cubic RbKNaCuF₆ [F-43m, No. 216] by vdW-DF2 => cell volume V (40 atoms) 605.9 Å³
rhombohedral InAl₄P₄As [R3m, No. 160] by r2SCAN => unit-cell volume (hexagonal axes) 659.6 Å³, number of atoms in the cell 30
orthorhombic intermetallic MnFe₆Al₅ [Cmmm, No. 65] by r2SCAN (remark: doubtful: it relaxed to a cell whose proportions differ from the given one's by over 8%) => conventional cell volume 304.5 Å³, number of formula units Z 2, volume per atom 12.69 Å³
Na2O [Fm-3m] by PBE => unit-cell volume (Z = 4) 176.4 Å³
orthorhombic In₃PAs₂ [Immm, No. 71] by LDA => conventional cell volume (Z = 2) 257.2 Å³
tetragonal cesium rhodium arsenide (CsRh₂As₂) [I4/mmm, No. 139] by PBEsol => unit cell volume (10 atoms) 232.6 Å³
rhombohedral barium magnesium vanadium oxide (Ba₂MgV₂O₈) [R-3m, No. 166] by r²SCAN+D3(BJ) => unit-cell volume (hexagonal axes) 562.0 Å³, number of formula units Z 3, volume per atom 14.41 Å³
rhombohedral SnSi₄C₅ [R3m, No. 160] by PET-OMat-S (machine-learned potential) => unit cell volume (hexagonal axes, 30 atoms) 348.2 Å³
MgSc2SiO6 [I4/m] by HSE06 => unit-cell volume (Z = 2) 188.8 Å³
B2 ScCu [Pm-3m, No. 221] by revPBE => unit-cell volume 35.46 Å³, number of atoms in the cell 2, volume per atom 17.73 Å³
triclinic ZnSnGePAs [P1, No. 1] by SOGGA => volume of the conventional unit cell (5 atoms) 105.6 Å³
monoclinic In₅GaP₄Sb₂ [Pm, No. 6] by r2SCAN => cell volume 332.3 Å³, number of atoms in the cell 12
monoclinic Ga₃SbN₂As₂ [Pm, No. 6] by r2SCAN => unit-cell volume (Z = 1) 154.3 Å³, volume per atom 19.29 Å³
orthorhombic Sc₃RhGaAl₂Sn₂ [Amm2, No. 38] by r2SCAN => volume of the conventional unit cell (18 atoms) 349.4 Å³
GaAlP2 [P-4m2] by LDA => unit cell volume 79.66 Å³, number of atoms in the cell 4
orthorhombic cesium barium cadmium antimonide (Cs₂BaCdSb₂) [Pmc2₁, No. 26] by r²SCAN+rVV10 => volume of the conventional unit cell (12 atoms) 467.8 Å³